Computed values

Q: What does r²SCAN+rVV10 give for amorphous Ta68Al16Zr16 oxide (remark: a learned potential made the glass)?
A: The Cahill-Pohl lower limit to the thermal conductivity at 300 K is 0.88 W/mK, the Cahill minimum lattice thermal conductivity κ_min at high temperature is 0.96 W/mK, the longitudinal sound velocity is 4.56 km s⁻¹ and the shear sound velocity is 2.49 km s⁻¹.

Task: estimate the r²SCAN+rVV10 result for amorphous Al44Ti33Si17La6 oxide (remark: a learned potential made the glass).
Answer: Cahill-Pohl lower limit to the thermal conductivity at 300 K 1.2 W/mK, Cahill minimum lattice thermal conductivity κ_min at high temperature 1.5 W/mK, longitudinal sound velocity 6.44 km s⁻¹ and shear sound velocity 3.57 km s⁻¹